Computed values

Formula & Space group & Functional & Result \\
\hline
potassium tin sulfide (K4SnS4) & P-43m, #215 & PET-MAD-S 1.6 (machine-learned potential) & volume of the unit cell (9 atoms) 273.4 Å³ \\
Ta4CN3 & Pmm2, #25 & r2SCAN & volume of the unit cell 87.38 Å³; number of formula units Z 1 \\